K3La3S3Te2Se [Cm, no. 8]; PBEsol (remark: without LO-TO splitting); highest-frequency Γ mode without LO–TO splitting 214 cm-1